First-principles data

Compound, Symmetry, Case, Functional, Cleavage energy [J m-2]
Sn3S3Se2Te, Cm, "sheet, 1 layer", HSE06+D3, 0.22
Mo2SSe2Te, Cm, "sheet, 2 layers", PET-OMat-S+D3(BJ) (machine-learned potential), 0.54
In2TeSe, Cm, "sheet, 2 layers", r2SCAN+D3(BJ), 0.37
HfZrS3Te, Pm, "sheet, 2 layers", HSE06+D3, 0.22
WMo3Se4Te4, Cm, "sheet, 2 layers", r2SCAN+D3(BJ), 0.52
Hf2SSe3, Pmn21, "sheet, 3 layers", rVV10, 0.38
ZrCl (zirconium monochloride), P-3m1, "sheet, 1 layer", rVV10, 0.34
AlCl3, R-3, "sheet, 2 layers", rVV10, 0.25
Zr2NbSe6, C2/m, "sheet, 2 layers", rVV10, 0.40
NiRe2O8 (nickel perrhenate), P-3m1, "sheet, 1 layer", r2SCAN+rVV10, 0.47
PbMn2I6, C2/m, "sheet, 2 layers", r2SCAN+rVV10, 0.20
tetragonal H4NI, -, "sheet, 2 layers", PET-OMat-S+D3(BJ) (machine-learned potential), 0.31
Sb6SeTe8, C2/m, "sheet, 2 layers", PET-OMat-S+D3(BJ) (machine-learned potential), 0.40